Simulation summary

[r2SCAN+rVV10] C2H8BrN (No. 15): heat of formation = -0.32 eV per atom
[r2SCAN] Ti2ZnLa2O8 (No. 115): bulk-to-shear modulus ratio = 2.58, longitudinal wave velocity = 6.48 km s⁻¹, S-wave velocity V_S = 3.28 km s⁻¹, mean sound velocity v_m = 3.67 km s⁻¹, Debye temperature T_D = 461 K, minimum phonon thermal conductivity = 1.3 W/m·K
[r2SCAN] Ta3Ti2B6 (No. 38): incompressibility = 276 GPa
[r2SCAN] Zr2As (No. 139), uniaxial [001] strain of -2%: lowest zone-center optical phonon frequency (negative if imaginary) = 94.98 1/cm
[r2SCAN+U shifted to the HSE06 gap] Mn15NiO32 (No. 166): lowest photon energy with direct absorption coefficient α_dir ≥ 1 μm⁻¹ = 3.17 eV, calculated optical absorption onset relative to E_g = 0.17 eV, lowest photon energy with direct absorption coefficient α_dir ≥ 10 μm⁻¹ = 3.75 eV, linear absorption coefficient (direct transitions, 589 nm) = 0.00 per μm, ideal solar conversion efficiency of a 0.5 micron thick PV cell without phonon-assisted absorption = 2.8 %
[PBEsol] Mg2STe (No. 160): lowest zone-center optical phonon frequency (negative if imaginary) = 57.66 1/cm, direction-averaged lattice contribution to the thermal conductivity at 300 K = 9.015 W/m·K, in-plane (⊥ c) lattice thermal conductivity at 300 K = 10.14 W/m·K, c-axis κ_lat at 300 K = 6.757 W/m·K, Tr(κ_L)/3 at 300 K with zero isotopic mass variance = 9.407 W/m·K
[r2SCAN+U] ZnNi4O5 (Immm): m_e* (DOS) = 0.30 m0, N_c at 300 K = 4.1e+18 cm⁻³, energy difference from the first conduction band to the next with the same spin = 0.32 eV, effective hole mass = 1.6 m0, m*_DOS,h = 3.7 m0, N_v at 300 K = 1.8e+20 cm⁻³
[r2SCAN+U] CuMn2V3P6O24 (No. 1): VB1–VB2 splitting in the spin channel of the VBM = 0.62 eV
[r2SCAN] Zn11Cu3Mg4 (No. 12): mean atomic volume = 14.9 Å3/atom
[r2SCAN+rVV10] Li(100) grown on HfB2(11-20): work of separation (WoS) = 2.86 J/m^2, shortest interfacial contact distance = 2.28 Å, contact potential V_c = -1.48 eV
[r2SCAN] InZn3Sr2 (No. 8) (remark: metallic, and in good metals electrons carry most of the heat): bulk-to-shear modulus ratio = 1.64, longitudinal wave velocity = 3.58 km s⁻¹, S-wave velocity V_S = 2.07 km s⁻¹, mean sound velocity v_m = 2.30 km s⁻¹, Debye temperature T_D = 234 K, minimum phonon thermal conductivity = 0.50 W/m·K
[r2SCAN] Zn15Ni2La2 (No. 166): Im ε_inter at ħω = 3 eV = 12, Im ε_inter at ħω = 5 eV = 8.3
[WC] CrTa5 (No. 123): DOS within ~0.2 eV of E_F = 1.279 states/eV per atom
[MS-B86bl] BaAg2SnSe3Te (P1): mean atomic volume = 31.3 Å3/atom
[r2SCAN] NbTaLi2O4 (No. 187), T = 300 K: median heat-carrier speed in the most thermally conductive direction = 3.3 km s⁻¹, median relaxation time of heat-carrying phonons along the highest-κ direction = 5.9 ps
[r2SCAN+U] MoTaBa2O6 (No. 225): bulk-to-shear modulus ratio = 1.71, longitudinal wave velocity = 6.25 km s⁻¹, S-wave velocity V_S = 3.58 km s⁻¹, mean sound velocity v_m = 3.98 km s⁻¹, Debye temperature T_D = 493 K, minimum phonon thermal conductivity = 1.3 W/m·K
[r2SCAN] Ni7GeSb2 (No. 139): reflectance at a wavelength of 450 nm = 47 %, reflectance at a wavelength of 550 nm = 60 %, reflectance at a wavelength of 633 nm = 66 %, reflectance at a wavelength of 650 nm = 67 %
[r2SCAN] Ag2PdLa6 (No. 38): density = 6.98 g cm⁻³
[r2SCAN+rVV10] Sn3InAs (No. 9): mean atomic volume = 32.3 Å3/atom
[HSE06 + spin-orbit coupling] InAgCaF6 (No. 102), conduction electrons: peak τ-scaled power factor σS²/τ at 300 K = 3.1 ×10¹⁰ W/(m K² s), peak τ-scaled power factor σS²/τ at 600 K = 8.9 ×10¹⁰ W/(m K² s), peak τ-scaled power factor σS²/τ at 900 K = 17 ×10¹⁰ W/(m K² s)
[HSE06] InScMnTe3 (No. 11): calculated band gap = 0.85 eV
[r2SCAN] U3PtTl2O12 (No. 166): number of 6d electrons per uranium atom in filled states = 1.7, occupied U 6d band center relative to the valence band maximum = -3.87 eV, number of 5f electrons per uranium atom in filled states = 2.4, occupied U 5f band center relative to the valence band maximum = -2.47 eV, number of 2p electrons per oxygen atom in filled states = 4.5, occupied O 2p band center relative to the valence band maximum = -2.79 eV
[r2SCAN] Bi4Rh6Ca (No. 187): number of 4d electrons per rhodium atom in filled states = 8.5, barycentre of the filled part of the Rh 4d band referenced to the Fermi energy = -2.31 eV, number of 6s electrons per bismuth atom in filled states = 1.7, barycentre of the filled part of the Bi 6s band referenced to the Fermi energy = -11.90 eV, number of 6p electrons per bismuth atom in filled states = 3.2, barycentre of the filled part of the Bi 6p band referenced to the Fermi energy = -4.08 eV
[r2SCAN] substitutional Tl impurity (Ge or Si site) at the Si0.5Ge0.5-on-Si(110) interface, sheet concentration of 1.19×10¹⁴ atoms/cm² (remark: the alloy is an ordered stand-in): ΔE vs. main interface site (Si site, Si interior) = 0.17 eV, ΔE vs. main interface site (Si site, atomic layer 5 of Si) = 0.17 eV, site energy when replacing a host atom in the third silicon atomic layer, with the main interface site taken as zero = 0.14 eV, site energy w.r.t. the main interface site (substitutional, 1st Si atomic layer) = 0.08 eV, ΔE vs. main interface site (Ge site, Si0.5Ge0.5 atomic layer 1) = 0.05 eV, ΔE vs. main interface site (Si site, Si0.5Ge0.5 atomic layer 1) = 0.03 eV
[PBEsol+DMFT at 600 K with a fixed double counting, paramagnetic] MnRe6B3 (No. 186), double counting: fixed, kelvin: 600: paramagnetic DMFT band gap = 0.0 eV, correlation-induced mass enhancement calculated with DMFT = 1.40, Sommerfeld parameter γ per f.u. in dynamical mean-field theory (DMFT) = 19.9 mJ/(mol K²), maximum single-axis long-lived local moment of the paramagnetic phase from DMFT = 0.90 Bohr magnetons, max. local √⟨m_z²⟩ (DMFT) = 2.14 Bohr magnetons
[r2SCAN+rVV10 with HSE06 band edges] CaO(100)/B(11-20) heterojunction: barrier height for holes going from CaO to B = -3.72 eV, barrier height for electrons going from B to CaO = -0.465 eV
[r2SCAN] CaSb10O10S6 (C2/c): distance between the nearest antimony and oxygen atoms = 1.97 Å, distance between the nearest calcium and oxygen atoms = 2.42 Å, distance between the nearest antimony and sulfur atoms = 2.43 Å
[r2SCAN] ScAgSi2O6 (No. 15): first-order pressure coefficient of the electronic gap = 29.6 meV/GPa, calculated dE_g/d ln V = -3.59 eV, calculated V(∂E_g^dir/∂V) = -2.81 eV, B = 121 GPa
[r2SCAN] BiRh4La2Sb3 (No. 115): mean atomic volume = 22.3 Å3/atom
[r2SCAN+rVV10] AuFr3Cl2 (No. 71): mean Bader charge on francium atoms = 0.84 e, mean Bader charge on gold atoms = -0.79 e, mean Bader charge on chlorine atoms = -0.86 e
[r2SCAN] SnMgBa (No. 194): number of 5p electrons per barium atom in filled states = 6.0, occupied Ba 5p band center relative to the valence band maximum = -14.13 eV, number of 5s electrons per tin atom in filled states = 1.7, occupied Sn 5s band center relative to the valence band maximum = -7.03 eV, number of 5p electrons per tin atom in filled states = 4.4, occupied Sn 5p band center relative to the valence band maximum = -1.47 eV
[r2SCAN+U] Ga2MnF6 (No. 15), (1 1 0) face, top layer F, then Ga and F and, on the other side, top layer MnF, then 2 F: average surface energy of the two slab faces = 0.51 J/m^2, position of filled surface states above the valence band edge = 0.42 eV, bulk CBM minus lowest unoccupied surface-state energy = 0.17 eV, mean surface stress (f_xx + f_yy)/2 (tension positive) = 0.4 N/m